Calculated properties

r2SCAN+rVV10 with HSE06 band edges predicts that a V_Ga center in chalcopyrite AgGaSe2 in I-42d, #122 (remark: further charges may be stable) has a relaxation energy for electron capture in charge state -1 of 0.08 eV and an emission linewidth at 300 K for electron capture by the -1 charge state of 0.16 eV.